DFT results

ZrAgAl (space group Pnma) was studied in r2SCAN, where its field gradient Vzz (Zr) equals -4.22 ×10²¹ V/m², its field gradient's asymmetry (Zr) equals 0.04, its quadrupole coupling size (Zr) equals 18.0 MHz, its highest NQR line (Zr) equals 5.38 MHz, its field gradient Vzz (Ag) equals -5.47 ×10²¹ V/m² and its field gradient's asymmetry (Ag) equals 0.21.

Tl2Co3ScF12 (space group C2/m) was studied in r2SCAN+U, where its field gradient Vzz (Tl) equals 5.31 ×10²¹ V/m², its field gradient's asymmetry (Tl) equals 0.10, its field gradient Vzz (Sc) equals -1.39 ×10²¹ V/m², its field gradient's asymmetry (Sc) equals 0.07, its quadrupole coupling size (Sc) equals 7.40 MHz and its highest NQR line (Sc) equals 1.58 MHz.

Within r2SCAN+rVV10, RbBeCl3 (space group C2/m) is found to have a field gradient Vzz (Rb) of 1.62 ×10²¹ V/m², a field gradient's asymmetry (Rb) of 0.64, a quadrupole coupling size (Rb) of 5.24 MHz, a highest NQR line (Rb) of 2.79 MHz, a field gradient Vzz (Be) of -0.25 ×10²¹ V/m² and a field gradient's asymmetry (Be) of 0.94.

Within r2SCAN, NaSrCuS2 (space group P2/c) is found to have a field gradient Vzz (Na) of 0.68 ×10²¹ V/m², a field gradient's asymmetry (Na) of 0.95, a quadrupole coupling size (Na) of 1.72 MHz, a highest NQR line (Na) of 0.979 MHz, a field gradient Vzz (Sr) of 2.01 ×10²¹ V/m² and a field gradient's asymmetry (Sr) of 0.01.

GaNb2F11 (space group Ibam) was studied in r2SCAN, where its field gradient Vzz (Ga) equals 0.85 ×10²¹ V/m², its field gradient's asymmetry (Ga) equals 0.44, its quadrupole coupling size (Ga) equals 3.53 MHz, its highest NQR line (Ga) equals 1.82 MHz, its field gradient Vzz (Nb) equals 17.4 ×10²¹ V/m² and its field gradient's asymmetry (Nb) equals 0.74.

Within r2SCAN, CrMnPt2 (space group Pmmm) is found to have a field gradient Vzz (Cr) of 1.32 ×10²¹ V/m², a field gradient's asymmetry (Cr) of 0.15, a quadrupole coupling size (Cr) of 4.79 MHz, a highest NQR line (Cr) of 2.40 MHz and a field gradient Vzz (Mn) of -1.62 ×10²¹ V/m².

C12H8Cl2N2 (space group P21/c) was studied in r2SCAN+rVV10, where its field gradient Vzz (N) equals -10.6 ×10²¹ V/m², its field gradient's asymmetry (N) equals 0.31, its quadrupole coupling size (N) equals 5.23 MHz, its highest NQR line (N) equals 4.33 MHz, its field gradient Vzz (Cl) equals 34.4 ×10²¹ V/m² and its field gradient's asymmetry (Cl) equals 0.14.

Within r2SCAN+rVV10, K2PbSnTe4 (space group I-42m) is found to have a field gradient Vzz (Sn) of -1.38 ×10²¹ V/m², a field gradient's asymmetry (Sn) of 0.00, a field gradient Vzz (Te) of 44.7 ×10²¹ V/m² and a field gradient's asymmetry (Te) of 0.67.

VAgZn2 (space group P4/mmm) was studied in r2SCAN, where its field gradient Vzz (V) equals -0.28 ×10²¹ V/m², its field gradient's asymmetry (V) equals 0.00, its quadrupole coupling size (V) equals 0.358 MHz, its highest NQR line (V) equals 0.077 MHz, its field gradient Vzz (Ag) equals 4.88 ×10²¹ V/m² and its field gradient's asymmetry (Ag) equals 0.00.

NaZr2VF11 (space group C2/m) was studied in r2SCAN+U, where its field gradient Vzz (Na) equals 1.77 ×10²¹ V/m², its field gradient's asymmetry (Na) equals 0.22, its quadrupole coupling size (Na) equals 4.46 MHz, its highest NQR line (Na) equals 2.25 MHz, its field gradient Vzz (Zr) equals 6.57 ×10²¹ V/m² and its field gradient's asymmetry (Zr) equals 0.87.

Ba2Pd2Ge (space group Fdd2) was studied in r2SCAN, where its field gradient Vzz (Ba) equals -13.5 ×10²¹ V/m², its field gradient's asymmetry (Ba) equals 0.61, its quadrupole coupling size (Ba) equals 77.0 MHz, its highest NQR line (Ba) equals 40.8 MHz, its field gradient Vzz (Pd) equals -14.3 ×10²¹ V/m² and its field gradient's asymmetry (Pd) equals 0.65.

YSc2Al (space group P4/mmm) was studied in r2SCAN, where its field gradient Vzz (Y) equals 4.62 ×10²¹ V/m², its field gradient's asymmetry (Y) equals 0.00, its field gradient Vzz (Sc) equals 0.66 ×10²¹ V/m², its field gradient's asymmetry (Sc) equals 0.35, its quadrupole coupling size (Sc) equals 3.53 MHz and its highest NQR line (Sc) equals 0.747 MHz.

Within r2SCAN, TiTa4Nb4 (space group I4/mmm) is found to have a field gradient Vzz (Ti) of -0.30 ×10²¹ V/m², a field gradient's asymmetry (Ti) of 0.23, a quadrupole coupling size (Ti) of 1.77 MHz, a highest NQR line (Ti) of 0.378 MHz, a field gradient Vzz (Ta) of 1.47 ×10²¹ V/m² and a field gradient's asymmetry (Ta) of 0.11.

BaIn2Bi (space group P4/mmm) was studied in r2SCAN+rVV10, where its field gradient Vzz (Ba) equals 3.06 ×10²¹ V/m², its field gradient's asymmetry (Ba) equals 0.00, its quadrupole coupling size (Ba) equals 17.5 MHz, its highest NQR line (Ba) equals 8.74 MHz, its field gradient Vzz (In) equals -7.00 ×10²¹ V/m² and its field gradient's asymmetry (In) equals 0.54.

C24H30CdN4O10S2 (space group C2) was studied in r2SCAN+rVV10, where its field gradient Vzz (Cd) equals 4.37 ×10²¹ V/m², its field gradient's asymmetry (Cd) equals 0.49, its field gradient Vzz (S) equals 3.78 ×10²¹ V/m², its field gradient's asymmetry (S) equals 0.08, its quadrupole coupling size (S) equals 6.35 MHz and its highest NQR line (S) equals 3.18 MHz.

Fr2AgNbS4 (space group Fddd) was studied in r2SCAN+rVV10, where its field gradient Vzz (Fr) equals 4.35 ×10²¹ V/m², its field gradient's asymmetry (Fr) equals 0.53, its field gradient Vzz (Ag) equals -4.98 ×10²¹ V/m², its field gradient's asymmetry (Ag) equals 0.18, its field gradient Vzz (Nb) equals -1.05 ×10²¹ V/m² and its field gradient's asymmetry (Nb) equals 0.13.

Within r2SCAN+rVV10, C16H14BrNO2 (space group P21) is found to have a field gradient Vzz (N) of -9.68 ×10²¹ V/m², a field gradient's asymmetry (N) of 0.28, a quadrupole coupling size (N) of 4.78 MHz, a highest NQR line (N) of 3.92 MHz, a field gradient Vzz (Br) of 73.6 ×10²¹ V/m² and a field gradient's asymmetry (Br) of 0.06.

Within r2SCAN+rVV10, CsK2MoS4 (space group Fmm2) is found to have a field gradient Vzz (Cs) of 12.7 ×10²¹ V/m², a field gradient's asymmetry (Cs) of 0.66, a quadrupole coupling size (Cs) of 1.06 MHz, a highest NQR line (Cs) of 0.216 MHz, a field gradient Vzz (K) of -3.01 ×10²¹ V/m² and a field gradient's asymmetry (K) of 0.04.

Na2SrMnBr8 (space group P2/m) was studied in r2SCAN+U+rVV10, where its field gradient Vzz (Na) equals 0.38 ×10²¹ V/m², its field gradient's asymmetry (Na) equals 0.63, its quadrupole coupling size (Na) equals 0.949 MHz, its highest NQR line (Na) equals 0.505 MHz, its field gradient Vzz (Sr) equals 5.52 ×10²¹ V/m² and its field gradient's asymmetry (Sr) equals 0.30.

Within r2SCAN, stannite CuZn2InS4 (space group I-42m) is found to have a field gradient Vzz (S) of 4.55 ×10²¹ V/m², a field gradient's asymmetry (S) of 0.81, a quadrupole coupling size (S) of 7.63 MHz and a highest NQR line (S) of 4.21 MHz.

Within r2SCAN, SrMgSn (space group P-62m) is found to have a field gradient Vzz (Sr) of 4.84 ×10²¹ V/m², a field gradient's asymmetry (Sr) of 0.29, a quadrupole coupling size (Sr) of 35.7 MHz, a highest NQR line (Sr) of 5.91 MHz, a field gradient Vzz (Mg) of -0.60 ×10²¹ V/m² and a field gradient's asymmetry (Mg) of 0.96.

Ti3MoRu (space group Cmcm) was studied in r2SCAN, where its field gradient Vzz (Mo) equals 0.46 ×10²¹ V/m², its field gradient's asymmetry (Mo) equals 0.73, its quadrupole coupling size (Mo) equals 0.246 MHz, its highest NQR line (Mo) equals 0.068 MHz, its field gradient Vzz (Ru) equals 1.16 ×10²¹ V/m² and its field gradient's asymmetry (Ru) equals 0.37.

C18H16N14O2Zn (space group P-1) was studied in r2SCAN+rVV10, where its field gradient Vzz (Zn) equals -4.09 ×10²¹ V/m², its field gradient's asymmetry (Zn) equals 0.66, its quadrupole coupling size (Zn) equals 12.1 MHz, its highest NQR line (Zn) equals 3.38 MHz, its field gradient Vzz (O) equals -13.4 ×10²¹ V/m² and its field gradient's asymmetry (O) equals 0.68.

Within r2SCAN, A15 Zr3Sn (space group Pm-3n) is found to have a field gradient Vzz (Zr) of 8.30 ×10²¹ V/m², a field gradient's asymmetry (Zr) of 0.00, a quadrupole coupling size (Zr) of 35.3 MHz, a highest NQR line (Zr) of 10.6 MHz and a field gradient Vzz (Sn) of 0.00 ×10²¹ V/m².

FrCeSe2 (space group R-3m) was studied in r2SCAN+rVV10, where its field gradient Vzz (Fr) equals -32.6 ×10²¹ V/m², its field gradient's asymmetry (Fr) equals 0.00, its field gradient Vzz (Se) equals 0.51 ×10²¹ V/m² and its field gradient's asymmetry (Se) equals 0.03.

Within r2SCAN, Ta4Nb5V (space group P4/mmm) is found to have a field gradient Vzz (V) of -0.58 ×10²¹ V/m², a field gradient's asymmetry (V) of 0.00, a quadrupole coupling size (V) of 0.731 MHz and a highest NQR line (V) of 0.157 MHz.

Within r2SCAN, Sr3Mg2Cu2P4 (space group P-3m1) is found to have a field gradient Vzz (Mg) of 0.54 ×10²¹ V/m², a field gradient's asymmetry (Mg) of 0.00, a quadrupole coupling size (Mg) of 2.59 MHz, a highest NQR line (Mg) of 0.777 MHz, a field gradient Vzz (Cu) of 11.1 ×10²¹ V/m² and a field gradient's asymmetry (Cu) of 0.00.

Within r2SCAN, La2Pd3PtGe4 (space group P-4m2) is found to have a field gradient Vzz (La) of 1.91 ×10²¹ V/m², a field gradient's asymmetry (La) of 0.76, a quadrupole coupling size (La) of 9.51 MHz and a highest NQR line (La) of 1.91 MHz.

C6H6BrClKNO3S (space group P21/c) was studied in r2SCAN+rVV10, where its field gradient Vzz (K) equals -0.68 ×10²¹ V/m², its field gradient's asymmetry (K) equals 0.93, its quadrupole coupling size (K) equals 0.986 MHz, its highest NQR line (K) equals 0.560 MHz, its field gradient Vzz (N) equals 12.1 ×10²¹ V/m² and its field gradient's asymmetry (N) equals 0.97.

Within r2SCAN+rVV10, Cs2RhNp2Se6 (space group P-1) is found to have a field gradient Vzz (Cs) of -13.5 ×10²¹ V/m², a field gradient's asymmetry (Cs) of 0.20, a quadrupole coupling size (Cs) of 1.12 MHz, a highest NQR line (Cs) of 0.239 MHz, a field gradient Vzz (Rh) of -2.42 ×10²¹ V/m² and a field gradient's asymmetry (Rh) of 0.22.

Within r2SCAN+rVV10, C15H13NO3 (space group P-1) is found to have a field gradient Vzz (N) of -3.15 ×10²¹ V/m², a field gradient's asymmetry (N) of 0.05, a quadrupole coupling size (N) of 1.56 MHz and a highest NQR line (N) of 1.19 MHz.

Ca2Rh5GaGe2 (space group P4/mbm) was studied in r2SCAN, where its field gradient Vzz (Ca) equals -2.57 ×10²¹ V/m², its field gradient's asymmetry (Ca) equals 0.80, its quadrupole coupling size (Ca) equals 2.54 MHz, its highest NQR line (Ca) equals 0.506 MHz, its field gradient Vzz (Ga) equals 4.10 ×10²¹ V/m² and its field gradient's asymmetry (Ga) equals 0.00.